DFT results

According to r2SCAN+rVV10, CuInGeSe4 (I-4) has an electron band mass of 0.17 mₑ.

According to PBEsol, Rb4O8I3Cl (Imm2) has an electron band mass of 0.48 mₑ.

According to r2SCAN, KBe2GaF8 (C2/m) has an electron band mass of 0.76 mₑ.

According to r2SCAN, KAg2ZnF5 (Immm) has an electron band mass of 0.51 mₑ.

According to r2SCAN, Sr2InF7 (P2_1/c) has an electron band mass of 0.62 mₑ.

At the r2SCAN level, BaCu2P2S6 (P-1) shows an electron band mass of 0.85 mₑ.

In experiments on CdS (P63mc), the electron mass is 0.21 m_e (wurtzite, 300 K). According to rSCAN, wurtzite CdS (P6_3mc) has an electron band mass of 0.14 mₑ.

At the r2SCAN+rVV10 level, YUSe4 (C2/m) shows an electron band mass of 7.40 mₑ.

According to r2SCAN, K2SrGeO4 (I-4) has an electron band mass of 0.44 mₑ.

At the r2SCAN level, Na5AuO4 (C2/m) shows an electron band mass of 1.20 mₑ.

According to r2SCAN, YCu3Te3 (R-3) has an electron band mass of 0.72 mₑ.

According to r2SCAN+U, MnInCl2F (P4/mmm) has an electron band mass of 0.29 mₑ.

At the r2SCAN+D3(BJ) level, C2H6N4Se2 (P2_1/c) (+1.5% biaxial strain in (001), no Poisson relaxation) shows an electron band mass of 3.36 mₑ.

At the r2SCAN level, SnIrTe (P21) shows an electron band mass of 1.30 mₑ.

At the r2SCAN level, Al2TaNbO8 (Cm) (-3% isotropic strain within the (100) plane) (remark: doubtful) shows an electron band mass of 4.50 mₑ.

According to r2SCAN+rVV10, Tl2CePuS4 (P2/m) has an electron band mass of 7.90 mₑ.

At the r2SCAN+D3(BJ) level, LaH2Br (R-3m) (shear strain of +2.25% between the [11-20] and [0001] directions) shows an electron band mass of 2.32 mₑ.

According to r2SCAN, Lu2S3 (R-3c) has an electron band mass of 0.99 mₑ.

At the r2SCAN level, Li2Na2SeTe (P4mm) shows an electron band mass of 0.27 mₑ.

At the LDA level, Cd2GeSiN4 (I-42m) shows an electron band mass of 0.14 mₑ.

According to WC, CaLaAsSe (R3m) has an electron band mass of 0.33 mₑ.

At the r2SCAN level, Li2Pb(OH)6 (P2_1/c) shows an electron band mass of 0.66 mₑ.

According to r2SCAN+rVV10, CsRb2PbBr5 (Immm) has an electron band mass of 0.29 mₑ.

According to r2SCAN+U, Na3UI2Cl6 (C2/m) has an electron band mass of 41.00 mₑ.

At the r2SCAN level, Al3O3N (R-3m) shows an electron band mass of 0.39 mₑ.

At the AM05 level, Na2LiPO4 (I-42m) shows an electron band mass of 0.54 mₑ.

According to PBEsol, BeCu2SnSe2S2 (C2) (remark: doubtful: the gap is so narrow that the bands may be inverted) has an electron band mass of 0.08 mₑ.

According to r2SCAN, Na2Cd2O3 (P2_1/c) has an electron band mass of 0.25 mₑ.

According to LDA, Al4CO4 (Cmc2_1) has an electron band mass of 0.40 mₑ.

At the r2SCAN level, Mg2MnTiN4 (P2/m) shows an electron band mass of 0.69 mₑ.

At the r2SCAN level, K2ZnSi4O10 (P2_12_12_1) shows an electron band mass of 0.51 mₑ.

According to TASK, Ba2Sr2AsSbI2 (P2/m) (remark: doubtful) has an electron band mass of 0.46 mₑ.